compound, functional, remark, result
Pnma NiSi(011) on Fm-3m DyH2(111), r2SCAN+rVV10, -, separation work 2.29 J/m^2; minimum distance across the interface d_min 1.78 Å; ΔΦ (film relative to the substrate) 1.95 eV
film of cubic NdSe(100) on orthorhombic ZnSb(010), r2SCAN+rVV10, this method failed a lab check: work of separation, separation work 0.996 J/m^2
P-3m1 BaMg2As2(0001) on Pm-3m SrTiO3(110), r2SCAN+rVV10, -, separation work 0.919 J/m^2; minimum distance across the interface d_min 1.96 Å; interface dipole Δ 0.0924 eV
film of hexagonal Co(101̄0) on tetragonal PaAs₂(001), r2SCAN+rVV10, -, separation work 2.82 J/m^2; minimum distance across the interface d_min 2.30 Å; ΔΦ (film relative to the substrate) 0.209 eV
film of marcasite-type NiSb₂(010) on orthorhombic Cr₃C₂(001), r2SCAN+rVV10, -, separation work 2.32 J/m^2; minimum distance across the interface d_min 2.37 Å; ΔΦ (film relative to the substrate) -0.118 eV
F-43m AlP(110) on Ia-3 Sc2O3(110), r2SCAN+rVV10, -, separation work 1.07 J/m^2; minimum distance across the interface d_min 1.76 Å; interface dipole Δ 2.15 eV
film of orthorhombic NdRhO₃(001) on cubic CdTe(110), r2SCAN+rVV10, -, separation work 0.806 J/m^2; minimum distance across the interface d_min 2.16 Å; interface dipole Δ -0.291 eV
film of rhombohedral SmSI(0001) on orthorhombic P(010), r2SCAN+rVV10, -, separation work 0.23 J/m^2; minimum distance across the interface d_min 3.68 Å; interface dipole Δ -0.13 eV
film of Ni(001) on HfO₂(100) (polar orthorhombic hafnia type), r2SCAN+rVV10, this method failed a lab check: a work of adhesion's change between two substrates, ideal work of separation (W_sep) 1.78 J/m^2; adhesion work (no more than twice the surface energy of the metal) 1.78 J/m^2; θc 113 °
film of Sn(100) on fluorite-structured PbF₂(110), r2SCAN+rVV10, this method failed a lab check: a work of adhesion's change between two substrates, ideal work of separation (W_sep) 0.330 J/m^2; adhesion work (no more than twice the surface energy of the metal) 0.333 J/m^2; θc 116 °
film of trigonal BaMg₂Bi₂(0001) on rhombohedral Bi₂GeTe₄(0001), r2SCAN+rVV10, -, separation work 0.40 J/m^2; minimum distance across the interface d_min 3.01 Å
film of hexagonal TlInS₂(0001) on orthorhombic Ta₃N₅(001), r2SCAN+rVV10, -, separation work 0.560 J/m^2; minimum distance across the interface d_min 2.56 Å; interface dipole Δ -0.376 eV
P21/m ZrSe3(001) on I-4 ZnAl2Se4(100), r2SCAN+rVV10, -, separation work 0.17 J/m^2; minimum distance across the interface d_min 3.65 Å; interface dipole Δ 0.03 eV
film of In(101) on β-YF3-structured YF₃(001), r2SCAN+rVV10, this method failed a lab check: a work of adhesion's change between two substrates, ideal work of separation (W_sep) 0.42 J/m^2; adhesion work (no more than twice the surface energy of the metal) 0.42 J/m^2; θc 101 °
I4/mmm SnF4(001) on I41/amd YPO4(110), r2SCAN+rVV10, -, separation work 0.60 J/m^2; minimum distance across the interface d_min 2.04 Å; interface dipole Δ 1.51 eV
film of orthorhombic Ca₃GeO(121) on cubic AgSbF₆(110), r2SCAN+rVV10, -, separation work 4.08 J/m^2; minimum distance across the interface d_min 2.16 Å; interface dipole Δ -3.73 eV